Calculated properties

According to r2SCAN, SrHf(AsO₄)₂ (C2/m) has a m_e*[010] of 0.51 m_e, an effective electron mass in the a direction of 0.90 m_e and an electron effective mass perpendicular to the ab plane of 4.0 m_e.
At the r2SCAN level, Cs3B6H12S4Br (P63mc) shows an in-plane (ab) electron effective mass of 2.0 m_e and an electron effective mass along the c axis of 1.9 m_e.
At the r2SCAN level, Y₃AlVS₇ (P6₃) shows an in-plane (ab) electron effective mass of 3.0 m_e and an electron effective mass along the c axis of 1.2 m_e.
At the r2SCAN+rVV10 level, Na₃Ba₃As₂P (P-62m) shows an in-plane (ab) electron effective mass of 0.58 m_e and an electron effective mass along the c axis of 0.25 m_e.
According to r2SCAN, Rb2Zn2Si8O19 (C2) has an effective electron mass at 3° to the a direction of 0.50 m_e, a m_e*[010] of 0.51 m_e and an electron effective mass m_e* at 3° from the (001) normal of 0.60 m_e.
According to r2SCAN+rVV10, KNa₂NbBr₈ (P-1) has an effective electron mass at 2° to the a direction of 1.8 m_e, a m_e* at 12° from b of 2.7 m_e and an electron effective mass m_e* at 2° from the (001) normal of 14 m_e.
According to r2SCAN+rVV10, Tl₂NbSCl₅ (I4mm) has an in-plane (ab) electron effective mass of 1.1 m_e and an electron effective mass along the c axis of 8.5 m_e.
At the r2SCAN+rVV10 level, C19H14O3 (P-1) shows an electron effective mass m_e* at 16° to [1−10] of 2.7 m_e, an electron effective mass m_e* at 18° to [110] of 5.3 m_e and an electron effective mass m_e* at 11° from the (001) normal of 12 m_e.